Calculated properties

Calculations on V$_2$O$_5$ (space group C2/m) with r2SCAN+D4 yield a conventional cell volume (Z = 4) of 353.1 Å³.
With SevenNet-l3i5 (machine-learned potential), we obtain for CaYAsS (space group P4/mmm) a cell volume V of 96.30 Å³ and a number of formula units Z of 1.
Calculations on Mg2HfO4 (space group Fd-3m) with r²SCAN yield a volume of the conventional unit cell of 632.1 Å³ and a number of formula units Z of 8.
Calculations on Mg$_2$Mn$_3$CrO$_8$ (space group P$\bar{1}$) with r²SCAN yield a unit cell volume of 148.7 Å³ and a number of atoms in the cell of 14.